First-principles data

| Crystal | Symmetry | System | Method | Result |
|---|---|---|---|---|
| 2H-tungsten ditelluride | - | 2D form, 3 layers | HSE06@PBE | calculated E$_{g}$^dir 1.578 eV |
| cubic Nb$_{9}$Ru$_{4}$Os$_{3}$ | Pm-3m | - | PBE | formation energy -0.2 eV atom⁻¹ |